Calculated properties

Formula & Space group & Method & Result \\
\hline
half-Heusler yttrium platinum antimonide & - & vdW-DF-cx & unit-cell volume 280.3 Å³; number of formula units Z 4 \\
Sc$_{2}$S$_{2}$Te & Immm & HSE06 & unit-cell volume 251.2 Å³; number of formula units Z 2 \\
RuRh4Ti5 & P4/mmm & optB88-vdW & unit-cell volume 148.2 Å³; number of formula units Z 1 \\
MgPb & Pmma & PBE & unit-cell volume (Z = 2) 107.4 Å³ \\